Computed values

When SrEuAsI (R3m, no. 160) is calculated with WC (remark: another spin order may be lower), the magnetic moment is 6.99 μB/formula unit.
We ran DFT (r2SCAN) on CdPtPuO6 (P-31c) and found that its magnetic moment is 0.00 μB per formula unit.